Within r2SCAN, Ba5HfN4F2 (Amm2) (remark: signs depend on the cell's orientation) is found to have a Pockels coefficient r42 of 12.4 pm/V, a Pockels coefficient r23 of 10.4 pm/V, a Pockels coefficient r51 of -6.75 pm/V, a Pockels coefficient r33 of -4.25 pm/V and a Pockels coefficient r13 of -3.97 pm/V.

La3WO6(BO3) (P63) was studied in r2SCAN (remark: signs depend on the cell's orientation), where its Pockels coefficient r33 equals 3.04 pm/V, its Pockels coefficient r13 equals -0.38 pm/V, its Pockels coefficient r51 equals -0.25 pm/V and its Pockels coefficient r41 equals 0.14 pm/V.

Within r2SCAN, MgSc2HfO6 (R3) (remark: signs depend on the cell's orientation) is found to have a Pockels coefficient r33 of 2.22 pm/V, a Pockels coefficient r11 of -1.76 pm/V, a Pockels coefficient r22 of -1.40 pm/V, a Pockels coefficient r13 of -1.25 pm/V, a Pockels coefficient r51 of -1.14 pm/V and a Pockels coefficient r41 of -0.16 pm/V.

chalcopyrite CdSiAs2 was studied in r2SCAN (remark: signs depend on the cell's orientation), where its Pockels coefficient r63 equals -3.88 pm/V and its Pockels coefficient r41 equals -3.61 pm/V.

ordered Hf0.5Ti0.5S3 (Pm) was studied in r²SCAN and r²SCAN+rVV10 (remark: signs depend on the cell's orientation), where its Pockels coefficient r33 equals 4.43 pm/V, its Pockels coefficient r42 equals -3.56 pm/V, its Pockels coefficient r51 equals -1.23 pm/V, its Pockels coefficient r13 equals -0.92 pm/V, its Pockels coefficient r23 equals -0.75 pm/V and its Pockels coefficient r62 equals -0.26 pm/V.

GeSe2 (Fdd2) was studied in r²SCAN and r²SCAN+rVV10 (remark: signs depend on the cell's orientation), where its Pockels coefficient r51 equals 6.65 pm/V, its Pockels coefficient r13 equals 4.67 pm/V, its Pockels coefficient r33 equals 2.67 pm/V, its Pockels coefficient r23 equals -2.53 pm/V and its Pockels coefficient r42 equals -2.42 pm/V.

AgZn3GaS5 (P1) was studied in r2SCAN (remark: signs depend on the cell's orientation), where its Pockels coefficient r23 equals -0.19 pm/V, its Pockels coefficient r32 equals 0.18 pm/V, its Pockels coefficient r42 equals -0.17 pm/V, its Pockels coefficient r43 equals 0.14 pm/V, its Pockels coefficient r61 equals 0.08 pm/V and its Pockels coefficient r12 equals 0.07 pm/V.

Ag2MgSiSe3S (Cm) was studied in r2SCAN (remark: signs depend on the cell's orientation), where its Pockels coefficient r51 equals 1.96 pm/V, its Pockels coefficient r42 equals -1.78 pm/V, its Pockels coefficient r13 equals 1.26 pm/V, its Pockels coefficient r23 equals -1.13 pm/V, its Pockels coefficient r11 equals -0.33 pm/V and its Pockels coefficient r62 equals 0.32 pm/V.

AgInGeSe4 (I-4) was studied in r²SCAN and r²SCAN+rVV10 (remark: signs depend on the cell's orientation), where its Pockels coefficient r41 equals 6.11 pm/V, its Pockels coefficient r63 equals 3.73 pm/V, its Pockels coefficient r51 equals -1.59 pm/V and its Pockels coefficient r13 equals -1.30 pm/V.

Ba2GeS5 (Cm) was studied in r²SCAN and r²SCAN+rVV10 (remark: signs depend on the cell's orientation), where its Pockels coefficient r33 equals 7.82 pm/V, its Pockels coefficient r62 equals 4.17 pm/V, its Pockels coefficient r21 equals 3.23 pm/V, its Pockels coefficient r11 equals 2.50 pm/V, its Pockels coefficient r13 equals -1.43 pm/V and its Pockels coefficient r23 equals -0.93 pm/V.

wurtzite AlSb (P63mc) was studied in r²SCAN and r²SCAN+rVV10 (remark: signs depend on the cell's orientation), where its Pockels coefficient r33 equals -2.01 pm/V, its Pockels coefficient r13 equals 0.75 pm/V and its Pockels coefficient r51 equals 0.72 pm/V.

AgAsO2 (C2) was studied in r2SCAN (remark: signs depend on the cell's orientation), where its Pockels coefficient r12 equals 0.86 pm/V, its Pockels coefficient r52 equals -0.61 pm/V, its Pockels coefficient r43 equals -0.60 pm/V, its Pockels coefficient r22 equals -0.55 pm/V, its Pockels coefficient r61 equals 0.33 pm/V and its Pockels coefficient r63 equals -0.27 pm/V.